Simulation summary

When SiGe (P1) is calculated with MACE-MPA-0 (machine-learned potential), the conventional cell volume is 157.4 Å³, the number of formula units Z is 4 and the volume per atom is 19.67 Å³.
When Br5 Cs2 I1 Th1 (I4mm) is calculated with r2SCAN+D3(BJ), the conventional cell volume (Z = 2) is 731.0 Å³.
We ran PBE on Ce5 Ir13 (R-3m) and found that its conventional cell volume (hexagonal axes, Z = 3) is 983.3 Å³.
When Hg1 Pb5 S1 Te5 (Cm) is calculated with PBEsol, the conventional cell volume (24 atoms) is 912.8 Å³.
We ran vdW-DF-cx on Ag1 As1 Mg1 O4 (Cmcm) and found that its conventional cell volume is 342.4 Å³ and its number of atoms in the cell is 28.
When ordered Cu2ZnSiTe3.5Se0.5 (P1) is calculated with r2SCAN, the conventional cell volume is 414.4 Å³, the number of atoms in the cell is 16 and the volume per atom is 25.90 Å³.
We ran r2SCAN on Sr3O2(SO4) (I41/amd) and found that its conventional cell volume (40 atoms) is 808.0 Å³.
We ran PBEsol on SnGa2O4 (Ama2) and found that its conventional cell volume is 414.4 Å³, its number of formula units Z is 4 and its volume per atom is 14.80 Å³.
We ran Stillinger-Weber (force field) on S3 Te4 Zn7 (Imm2) and found that its conventional cell volume (Z = 2) is 690.4 Å³.
When Ca7 Co1 N6 (Pbcn) is calculated with r2SCAN, the conventional cell volume (56 atoms) is 862.4 Å³ and the volume per atom is 15.40 Å³.
We ran PET-OMAD-S (machine-learned potential) on Ta3MoSnP3 (Amm2) and found that its conventional cell volume is 263.6 Å³ and its number of atoms in the cell is 16.
We ran PBE on Cs3BP2 (Immm) and found that its conventional cell volume is 468.7 Å³, its number of formula units Z is 2 and its volume per atom is 39.06 Å³.
We ran PBEsol on γ′-trinickel aluminide (Pm-3m) and found that its conventional cell volume is 43.58 Å³, its number of formula units Z is 1 and its volume per atom is 10.90 Å³.
When alpha-manganese(II) sulfide is calculated with r2SCAN+rVV10, the conventional cell volume (Z = 4) is 136.2 Å³.
When zinc(II) oxide (I4/m) is calculated with PBEsol, the conventional cell volume is 223.8 Å³ and the number of atoms in the cell is 16.
We ran HSE06 on Eu4 O7 W1 (P21) and found that its conventional cell volume (Z = 2) is 370.8 Å³.